Calculated properties

Mn$_{5}$Si in C2/m | DFT-r2SCAN | density: 6.69 g/cm3 | energy relative to the most stable decomposition products: 59 meV per atom | cohesive energy per atom: 3.60 eV per atom | DOS(E$_{F}$): 0.53 per eV per atom
amorphous germanium-arsenic-tellurium (44 at.% Ge, 6 at.% As and 50 at.% Te) | r2SCAN+rVV10 (remark: a learned potential made the glass) | density: 5.47 g/cm3